DFT results

[r2SCAN+SOC] Y4N2Te2S [C2/m]: valence spin splitting = 0.00 meV, valence spin splitting coefficient α = 0.00 eV Å, conduction spin splitting = 0.00 meV, conduction spin splitting coefficient α = 0.00 eV Å
[r2SCAN+SOC] KIn3S5 [C2/m]: valence spin splitting = 0.00 meV, valence spin splitting coefficient α = 0.00 eV Å, conduction spin splitting = 0.00 meV, conduction spin splitting coefficient α = 0.00 eV Å
[r2SCAN+SOC] Ba₂P₄Si [Pnma]: valence spin splitting = 0.00 meV, valence spin splitting coefficient α = 0.00 eV Å, conduction spin splitting = 0.00 meV, conduction spin splitting coefficient α = 0.00 eV Å
[r2SCAN+SOC] Na₂PS₂Se [C2/m]: valence spin splitting = 0.00 meV, valence spin splitting coefficient α = 0.00 eV Å, conduction spin splitting = 0.00 meV, conduction spin splitting coefficient α = 0.00 eV Å
[r2SCAN+SOC] Cs2ThBr6 [Fm-3m]: valence spin splitting = 0.00 meV, valence spin splitting coefficient α = 0.00 eV Å, conduction spin splitting = 0.00 meV, conduction spin splitting coefficient α = 0.00 eV Å
[r2SCAN+SOC] C14H12BBrF4O2 [P-1]: valence spin splitting = 0.00 meV, valence spin splitting coefficient α = 0.00 eV Å, conduction spin splitting = 0.00 meV, conduction spin splitting coefficient α = 0.00 eV Å
[r2SCAN+SOC] AsClF₃K [P1̄]: valence spin splitting = 0.00 meV, valence spin splitting coefficient α = 0.00 eV Å, conduction spin splitting = 0.00 meV, conduction spin splitting coefficient α = 0.00 eV Å
[r2SCAN+SOC] F₅KLiY [P2₁/c]: valence spin splitting = 0.00 meV, valence spin splitting coefficient α = 0.00 eV Å, conduction spin splitting = 0.00 meV, conduction spin splitting coefficient α = 0.00 eV Å
[r2SCAN+SOC] BaCl₈K₆ [Fm3̄m]: valence spin splitting = 0.00 meV, valence spin splitting coefficient α = 0.00 eV Å, conduction spin splitting = 0.00 meV, conduction spin splitting coefficient α = 0.00 eV Å
[r2SCAN+SOC] AuCl₆K₂Sb [P1]: valence spin splitting = 70 meV, conduction spin splitting = 5 meV, conduction spin splitting coefficient α = 0.15 eV Å
[r2SCAN+SOC] BrHg₂N [P6₃/mmc]: valence spin splitting = 0.00 meV, valence spin splitting coefficient α = 0.00 eV Å, conduction spin splitting = 0.00 meV, conduction spin splitting coefficient α = 0.00 eV Å
[r2SCAN+SOC] Bi₂OS₂ [P4/nmm]: valence spin splitting = 0.00 meV, valence spin splitting coefficient α = 0.00 eV Å, conduction spin splitting = 0.00 meV, conduction spin splitting coefficient α = 0.00 eV Å
[r2SCAN+SOC] RbTlGa2F8 [I-4]: valence spin splitting = 2 meV, conduction spin splitting = 7 meV, conduction spin splitting coefficient α = 0.15 eV Å
[r2SCAN+SOC] C₃HgN₃O₃Rb [Pnma]: valence spin splitting = 0.00 meV, valence spin splitting coefficient α = 0.00 eV Å, conduction spin splitting = 0.00 meV, conduction spin splitting coefficient α = 0.00 eV Å
[r2SCAN+SOC] TlCdIBr2 [P21/m]: valence spin splitting = 0.00 meV, valence spin splitting coefficient α = 0.00 eV Å, conduction spin splitting = 0.00 meV, conduction spin splitting coefficient α = 0.00 eV Å
[r2SCAN+SOC] Fr2NaAsF6 [Fm-3m]: valence spin splitting = 0.00 meV, valence spin splitting coefficient α = 0.00 eV Å, conduction spin splitting = 0.00 meV, conduction spin splitting coefficient α = 0.00 eV Å